DFT results

Sn₃Pt₂Te₁₀ (P3̄m1) by DFT (LDA) -> calculated E_g 0.00 eV